Calculated properties

[r2SCAN+rVV10 shifted to the HSE06 gap] C2H3InO5 [I-42d]: ordinary index no at 589 nm (E ⊥ c) = 1.62, refractive index nc at 589 nm = 1.69
[r2SCAN+rVV10 shifted to the HSE06 gap] ZrCl2 [P-1]: refractive index at 589 nm for light polarized at 27° to a = 2.30, RI at 589 nm (34° from the c axis) = 2.87, principal refractive index at 589 nm (52° from b) = 3.25
[r2SCAN+rVV10 shifted to the HSE06 gap] Ag2NiVSe4 [P-42m]: ordinary index no at 589 nm (E ⊥ c) = 1.98, refractive index nc at 589 nm = 2.81
[r2SCAN+rVV10 shifted to the HSE06 gap] ordered NaGaTe1.5S0.5 [C2]: refractive index at 589 nm for light polarized at 4° to a = 2.61, refractive index along the b axis at 589 nm = 2.71, principal refractive index at 589 nm (axis nearly normal to the ab plane) = 2.77
[r2SCAN shifted to the HSE06 gap] La2MoO6 [P21/c]: RI at 589 nm (15° from the c axis) = 2.22, refractive index at 589 nm for light polarized at 47° to a = 2.25, refractive index along the b axis at 589 nm = 2.29
[r2SCAN+U shifted to the HSE06 gap] PbCo(SeO3)2 [Pna21]: refractive index for 589 nm light polarised parallel to the a-axis = 2.05, refractive index along the b axis at 589 nm = 2.11, refractive index nc at 589 nm = 2.17
[r2SCAN+rVV10 shifted to the HSE06 gap] SbSeI [P21/m]: RI at 589 nm (19° from the c axis) = 3.52, refractive index at 589 nm for light polarized at 17° to a = 3.96, refractive index along the b axis at 589 nm = 4.61
[r2SCAN shifted to the HSE06 gap] CeCrN2H [P4/mmm]: ordinary index no at 589 nm (E ⊥ c) = 4.97, refractive index nc at 589 nm = 4.04
[r2SCAN shifted to the HSE06 gap] BiAlO4 [Cmmm]: refractive index for 589 nm light polarised parallel to the a-axis = 2.67, refractive index along the b axis at 589 nm = 2.34, refractive index nc at 589 nm = 2.26
[r2SCAN shifted to the HSE06 gap] CsGaUO2(PO4)2 [P-1]: principal refractive index at 589 nm (37° from b) = 1.59, RI at 589 nm (39° from the c axis) = 1.62, refractive index at 589 nm for light polarized at 32° to a = 1.66
[r2SCAN+U shifted to the HSE06 gap] RaCo2(AsO4)2 [R-3]: ordinary index no at 589 nm (E ⊥ c) = 1.88, refractive index nc at 589 nm = 1.86
[r2SCAN+U shifted to the HSE06 gap] LiAgUCl6 [P-31c]: ordinary index no at 589 nm (E ⊥ c) = 1.89, refractive index nc at 589 nm = 1.87